monoclinic BrCl<sub>2</sub>In<sub>4</sub>N<sub>3</sub> (Cm); SCAN (remark: doubtful: it includes the strain energy of another functional's geometry); mixing energy relative to In<sub>4</sub>N<sub>3</sub>Cl<sub>3</sub> and In<sub>4</sub>N<sub>3</sub>Br<sub>3</sub> in the Cm structure: -1.477 meV/atom